When Li2CoF5 in C2/c is calculated with DFT (r2SCAN), the volume is 10.2 Å³/atom.
We ran r2SCAN+rVV10 on PdSeBr in P4₂/mmc and found that its volume is 23.7 Å³/atom.